Simulation summary

formula & symmetry & theory & result \\
\hline
fcc In & - & PET-OMAD-S (machine-learned potential) & cell volume 102.4 Å³; number of atoms in the cell 4; volume per atom 25.59 Å³ \\
GaIn4P4As & No. 160 & GGA-PBEsol & cell volume (hexagonal axes) 746.2 Å³; number of formula units Z 3; volume per atom 24.87 Å³ \\
Fe3PtNi4 & Pmmm & EAM (force field) & cell volume (Z = 1) 90.59 Å³ \\
MgMnO2(OH)2 & Fdd2 & PBE+U & cell volume 517.1 Å³; number of atoms in the cell 64 \\